DFT results

Sn1 V3(110) surface in No. 63, Sn termination above V / r2SCAN meta-GGA / work function 4.8 eV
Ni4 Ti3(11-20) surface in No. 148, 2 Ni termination above Ti / r2SCAN meta-GGA / work function 4.4 eV
Ru1 Ti3(010) surface in No. 63, 4.4 Å thick / DFT (PBEsol) / work function 4.3 eV
O1 Zn1 Zr3(001) surface in No. 63, ZrZn termination above Zr / r2SCAN meta-GGA / work function 3.8 eV
C16 Zr2Ni in I4/mcm, (110) surface, ending in half a plane of Zr over Zr / r2SCAN meta-GGA / work function 3.5 eV
Hf1 Mo1 Si1(101) surface in No. 62, HfSi termination above Hf / r2SCAN meta-GGA / work function 3.9 eV
Ga1 V7(001) surface in No. 139, 2 V termination above 2 V and 2 V / r2SCAN meta-GGA / work function 3.9 eV
TiGe2 in Cmcm, (010) surface, ending in Ge over Ti / r2SCAN meta-GGA / work function 4.2 eV
Cu4 Rh1(01-12) surface in No. 166 / r2SCAN meta-GGA / work function 4.7 eV
Al1 Ge1 W1(11-20) surface in No. 153 / r2SCAN meta-GGA / work function 4.5 eV
Fe8 Nb1 Sc1 Zr2(110) surface in No. 115 / r2SCAN+rVV10 / work function 3.8 eV
Ir1 Sn2(100) surface in No. 225, half a plane of Ir termination above 2 Sn / r2SCAN meta-GGA / work function 4.6 eV
Fe13 Ge2(012) surface in No. 2 / r2SCAN meta-GGA / work function 4.3 eV
Co2 Ga3 Mn1(102) surface in No. 123 / r2SCAN meta-GGA / work function 4.5 eV
Si1 Te2 Y3(010) surface in No. 71, Si1 Te2 Y3 termination above Si1 Te2 Y3 / r2SCAN+rVV10 / work function 3.2 eV
cubic Laves phase NbBe2(111) surface, 3 Be termination above Nb / r2SCAN meta-GGA / work function 5.1 eV
Nb2RhS6 in C2/m, sheet, 1 layer / rMS-RPBEl (remark: doubtful) / work function 5.9 eV
N4 Nb2 Ta1 Ti1(110) surface in No. 99, 6.5 Å thick / r2SCAN meta-GGA / work function 2.7 eV
Ga1 La4 Sb1(100) surface in No. 15, 4.1 Å thick / r2SCAN meta-GGA / work function 2.8 eV
Au4 Sc5 Zr1(110) surface in No. 123, 9.3 Å thick / r2SCAN meta-GGA / work function 3.6 eV
B2 ScCu in Pm-3m, (221) surface / r2SCAN+rVV10 / work function 3.4 eV
Cu2 Ga1 Y2(010) surface in No. 15, 5.4 Å thick / HSE06 hybrid DFT / work function 3.2 eV
In2Ga3AsSb4 in Imm2, (010) surface, 6.6 Å film / DFT (PBEsol) (remark: doubtful) / work function 4.6 eV
N1 Ta1 Ti1(001) surface in No. 129 / r2SCAN meta-GGA / work function 2.8 eV
Zr5Sn3P in P63/mcm, (0001) surface, ending in half a plane of Zr2P over Zr3Sn3 / r2SCAN meta-GGA / work function 3.6 eV
In1 N1 Sc2(10-10) surface in No. 194, 14.0 Å thick / DFT (PBEsol) / work function 3.3 eV
Al1 Co1 Fe2(010) surface in No. 71 / r2SCAN meta-GGA / work function 4.9 eV
Ni1 Si2 Tb3(102) surface in No. 62 / r2SCAN meta-GGA / work function 3.0 eV
Ti3AlO in Cmcm, (001) surface, ending in TiAl over Ti / r2SCAN meta-GGA / work function 4.1 eV
Au2 Ga3 Mg3 Pd1(11-21) surface in No. 189, Pd termination above Ga / r2SCAN meta-GGA / work function 4.1 eV
Ir1 Si2 Y2(100) surface in No. 127, 12.9 Å thick / HISS+SOC / work function 3.5 eV
YFe4Si2 in Pnnm, (121) surface / r2SCAN meta-GGA / work function 4.1 eV